Within r²SCAN, tetragonal Sc$_{2}$Ni$_{2}$Ag (space group #127) is found to have a unit-cell volume of 162.2 Å³, a number of atoms in the cell of 10 and a volume per atom of 16.22 Å³.

Si4Ge2CSn (space group P3m1) was studied in GGA-PBE, where its unit-cell volume equals 163.0 Å³ and its number of formula units Z equals 1.

rhombohedral Sc$_{2}$Ag$_{3}$Sb$_{3}$ (space group #161) was studied in r²SCAN, where its unit-cell volume (hexagonal axes) equals 1148 Å³ and its number of formula units Z equals 6.

Within r2SCAN+rVV10, dimorphite (tetraarsenic trisulfide) is found to have a unit-cell volume (Z = 4) of 741.4 Å³.

monoclinic Li$_{2}$Co$_{2}$(SO$_{4}$)$_{3}$ (space group #5) was studied in r2SCAN+U, where its unit-cell volume equals 496.7 Å³ and its number of atoms in the cell equals 38.

Within r2SCAN+U, trigonal Sc$_{2}$GaTiO$_{6}$ (space group #157) is found to have a unit-cell volume (Z = 3) of 331.5 Å³.

antifluorite magnesium stannide (space group #225) was studied in PET-OMat-S (machine-learned potential), where its unit-cell volume (12 atoms) equals 315.1 Å³.

Within PET-OMAD-S (machine-learned potential), trigonal W$_{3}$IrPtAl$_{3}$ (space group #143) is found to have a unit-cell volume of 357.7 Å³ and a number of atoms in the cell of 24.